Within r²SCAN, Sc3MgCo2 (R-3m) is found to have a magnetic moment of 0.00 Bohr magnetons per atom.
Within r2SCAN+rVV10, Zn4MnTe5 (P3m1) is found to have a magnetic moment of 0.00 Bohr magnetons per atom.
KCoScCl6 (C2, monoclinic) was studied in r2SCAN+U+rVV10, where its magnetic moment equals 0.33 Bohr magnetons per atom.
Be4SiN4 (Pnnm, orthorhombic) was studied in HSE, where its magnetic moment equals 0.00 Bohr magnetons per atom.